DFT results

r2SCAN meta-GGA gives La<sub>2</sub>MgCu<sub>4</sub>Al<sub>3</sub> (P-4m2, #115) a ρλ along the worst axis of 22.6 ×10⁻¹⁶ Ω m². r2SCAN meta-GGA predicts that Ti<sub>2</sub>AgGa<sub>3</sub> (Imm2, #44) has a ρλ along the worst axis of 50.5 ×10⁻¹⁶ Ω m². r2SCAN meta-GGA gives LaNi5Ge2 (Immm) a ρλ along the worst axis of 21.3 ×10⁻¹⁶ Ω m². r2SCAN meta-GGA predicts that SmPtSn (P-62m, #189) has a ρλ along the worst axis of 51.9 ×10⁻¹⁶ Ω m². r2SCAN meta-GGA predicts that YZr2Pd9 (P4/mmm) has a ρλ along the worst axis of 41.1 ×10⁻¹⁶ Ω m². r2SCAN meta-GGA predicts that La<sub>2</sub>RhPt<sub>6</sub>B (R-3m, #166) has a ρλ along the worst axis of 15.8 ×10⁻¹⁶ Ω m². r2SCAN meta-GGA gives LaMg<sub>5</sub>Ni (Cmcm, #63) a ρλ along the worst axis of 64.3 ×10⁻¹⁶ Ω m². r2SCAN meta-GGA predicts that Ti<sub>7</sub>Nb<sub>3</sub> (Immm, #71) has a ρλ along the worst axis of 14.1 ×10⁻¹⁶ Ω m² and a spin polarisation of the current of 5 %.